Q: What does r²SCAN give for Sr3In2O6 in No. 139?
A: The me* is 0.33 m_0.

Q: What does r2SCAN+rVV10 give for C28H28Cu2I2N6S2 in No. 2?
A: The me* is 38.00 m_0.